Calculated properties

compound  symmetry  theory  result
Y2GeSi2  Immm, #71  vdW-DF3-opt1  conventional cell volume (Z = 2) 203.1 Å³
La2PtPb3  Imm2, #44  r²SCAN  conventional cell volume 364.1 Å³; number of formula units Z 2; volume per atom 30.34 Å³
TiNiSi2  Pmn21, #31  r²SCAN  conventional cell volume 102.6 Å³; number of formula units Z 2
Mn3Fe2O5  R-3m, #166  MACE-MPA-0 (machine-learned potential)  conventional cell volume (hexagonal axes, 30 atoms) 342.8 Å³
wurtzite-stannite Cu2CdGeS4  Pmn21, #31  PET-OMAD-S (machine-learned potential)  conventional cell volume 309.4 Å³; number of formula units Z 2
L10 VIr  -  r²SCAN  conventional cell volume 27.46 Å³; number of formula units Z 1; volume per atom 13.73 Å³
Cu2CdSnTeSe3  Cm, #8  r2SCAN+rVV10  conventional cell volume (Z = 2) 408.0 Å³
Ba5As2  C2/c, #15  PBEsol  conventional cell volume 1120 Å³; number of atoms in the cell 28; volume per atom 39.98 Å³
BaGdO2  R-3m, #166  BEEF-vdW  conventional cell volume (hexagonal axes) 215.8 Å³; number of formula units Z 3
CoTi(SO4)3  Cc, #9  r2SCAN+U  conventional cell volume (Z = 4) 926.2 Å³
Be2CuAlTe4  I-42m  r²SCAN  conventional cell volume 400.5 Å³; number of atoms in the cell 16
PdPt2Sn4  C2/m  r²SCAN  conventional cell volume (Z = 2) 301.7 Å³; volume per atom 21.55 Å³
TiSe3  Cmcm, #63  GFN1-xTB (tight binding)  conventional cell volume (16 atoms) 298.6 Å³
Pb3Se4  C2/m, #12  PBEsol  conventional cell volume 412.2 Å³; number of formula units Z 2; volume per atom 29.44 Å³
Pb2HfTiO6  I4/m  PBEsol  conventional cell volume (20 atoms) 256.7 Å³; volume per atom 12.83 Å³
zinc-blende HgSe  F-43m  PBEsol  conventional cell volume 232.2 Å³; number of atoms in the cell 8
Co2IrBi  P21/m, #11  r2SCAN+rVV10  conventional cell volume 133.8 Å³; number of formula units Z 2; volume per atom 16.72 Å³
ErNiBi2  P4/nmm, #129  r²SCAN  conventional cell volume (Z = 2) 188.4 Å³; volume per atom 23.55 Å³
TaMo5  Cmmm, #65  PBEsol  conventional cell volume 187.9 Å³; number of atoms in the cell 12; volume per atom 15.66 Å³
PbSn4Te5  I4/mmm, #139  r²SCAN  conventional cell volume 658.0 Å³; number of formula units Z 2
KScP2O7  P21/c, #14  r²SCAN  conventional cell volume (Z = 4) 625.7 Å³
tetragonal double perovskite Sr2ZnWO6  -  GAM  conventional cell volume 262.5 Å³; number of formula units Z 2
InSiPS2  C2221  r2SCAN+rVV10  conventional cell volume (20 atoms) 454.8 Å³; volume per atom 22.74 Å³
CoFeAl  I4mm, #107  BEEF-vdW  conventional cell volume (6 atoms) 71.99 Å³; volume per atom 12.00 Å³